{"formula": "Cu3Ge4ReO12", "sg": "R-3, No. 148", "case": "transition: Curie", "xc": "r²SCAN linear response, mean field", "mean-field Curie temperature from linear-response theory [K]": 408}